First-principles data

According to r²SCAN+rVV10, the (01-1) face of triclinic CuSeO4·5H2O (space group #2) (terminated by O (out of O2H) over H, OH, OH (out of O2H) and OH) has an isotropic surface stress f (tensile positive) of 0.3 N/m.